First-principles data

* InMgMoO4 [Imma], Mo(3d) photoemission peak, reference: molybdenum, in space group 229: r²SCAN initial-state term of the binding energy shift ΔE_B -0.43 eV
* BiMnO5V [P-1], V(2p) photoemission peak, reference: vanadium, in space group 229: r²SCAN initial-state term of the binding energy shift ΔE_B 1.88 eV
* Ba2VO(PO4)2 [C2/c], V 2p core level, reference: vanadium, in space group 229: r²SCAN initial-state term of the binding energy shift ΔE_B 1.21 eV